{"formula": "La2Zr2O7(110)/SrTiO3(110) heterostructure", "xc": "r2SCAN+rVV10 with HSE06 band edges", "valence offset (film less substrate) [eV]": -0.10, "conduction offset (film less substrate) [eV]": 2.12}